orthorhombic BiInO3 (100) on top of cubic CdTe (110) was studied in r²SCAN+rVV10 with HSE06 band edges, where its valence offset (film less substrate) equals -1.67 eV.